r²SCAN+rVV10 with HSE06 band edges run on P6/mmm ThNi2(0001) contact to F-43m boron arsenide (111)B (remark: this method failed a lab check: a barrier's change between two metals on one substrate) finished: electron barrier height = 1.51 eV, hole barrier height = 0.24 eV
r²SCAN+rVV10 with HSE06 band edges run on Pm-3m Ba3SnO(100) contact to Pnma antimony selenide (100) (remark: this method failed a lab check: a barrier's change between two metals on one substrate) finished: electron barrier height = 0.0712 eV, hole barrier height = 1.27 eV
r²SCAN+rVV10 with HSE06 band edges run on gold(001)/magnesium oxide (001) (rock salt type) finished: electron barrier height = 4.27 eV
r²SCAN with HSE06 band edges run on magnesium/H-terminated diamond(100) (remark: this method failed its lab check) finished: electron barrier height = 4.74 eV, hole barrier height = 0.56 eV